Computed values

DFT-r2SCAN gives the Ta-Al compound Ta2Al (I4/mmm) a cell volume V (Z = 2) of 103.8 Å³. PET-MAD-S 1.6+D3(BJ) (machine-learned potential) gives Cd3MgSeTe3 (R3m) a conventional cell volume (hexagonal axes) of 776.6 Å³ and a number of atoms in the cell of 24. DFT-PBEsol predicts that the Ti-Mo-Co compound Ti3MoCo8 (P-4m2) has a cell volume (Z = 1) of 141.2 Å³ and a volume per atom of 11.77 Å³. DFT-PBEsol predicts that indium aluminum nitride (InAl2N3) (I-4m2) has a volume of the conventional unit cell of 143.5 Å³ and a number of atoms in the cell of 12. DFT-r2SCAN predicts that scandium hafnium carbide (ScHfC2) (R-3m) has a unit-cell volume (hexagonal axes, 12 atoms) of 151.7 Å³. HISS predicts that delafossite CuGaO2 (R-3m) has a cell volume V (hexagonal axes) of 129.7 Å³ and a number of formula units Z of 3. DFT-PBEsol gives Cd2SSe (P-4m2) a cell volume V of 105.9 Å³ and a number of formula units Z of 1. DFT-r2SCAN gives Si(SeO3)2 (Pa-3) a cell volume V of 437.8 Å³, a number of atoms in the cell of 36 and a volume per atom of 12.16 Å³. DFT-PBE gives 3C-SiC (F-43m) a unit cell volume of 83.63 Å³, a number of atoms in the cell of 8 and a volume per atom of 10.45 Å³. DFT-r2SCAN gives the Ag-In-Sn compound AgIn2Sn2 (I4mm) a volume of the conventional unit cell of 246.1 Å³ and a number of formula units Z of 2. DFT-r2SCAN gives yttrium zirconium silicide (Y4ZrSi3) (P-31m) a unit cell volume of 375.5 Å³ and a number of formula units Z of 2. DFT-r2SCAN predicts that the Rh-In compound RhIn2 (Fm-3m) has a volume of the conventional unit cell of 252.5 Å³ and a number of atoms in the cell of 12.